Within DFT (r2SCAN), Mg7Al22O40 (space group Cm) is found to have a C44 of 99.9 GPa, a C55 of 94.0 GPa, a C66 of 127 GPa, a C15 of 36.0 GPa, a C25 of -38.4 GPa and a C35 of -6.6 GPa.

Within hybrid DFT (HSE06), RhBrCl2 (space group C2/m) is found to have a calculated energy band gap of an isolated layer of 3.07 eV.